{"compound": "SrLa2Si2S2", "space_group": "R-3m, #166", "system": "spin-orbit: if heavy", "method": "r2SCAN", "minimum eigenvalue of the electron-phonon resistivity tensor ρe-ph at 300 K [μΩ cm]": 23.05, "ratio of the resistivity along the least conductive direction to that along the most conductive": 63.34, "phonon contribution to the resistivity at 77 K from Ziman's formula with the r2SCAN functional and any spin-orbit coupling (SOC) correction [μΩ cm]": 3.93, "(1/ρ)(dρ/dT) of the phonon-limited resistivity at 300 K in r2SCAN with any SOC correction [% per K]": 0.397, "r2SCAN Drude scattering time τ of electrons at 300 K, including any SOC correction [fs]": 9.9, "ħω_p (r2SCAN, incl. any SOC correction) [eV]": 3.79}